Simulation summary

formula	space group	theory	remark	Pugh's ratio B/G	longitudinal sound velocity [km/s]	shear wave velocity [km/s]	vm [km/s]	ΘD [K]	κph,min [W m-1 K-1]
Hf4ZrCo5	P4/mmm	r2SCAN meta-GGA	metallic, and in good metals electrons carry most of the heat	1.81	4.74	2.67	2.97	351	0.88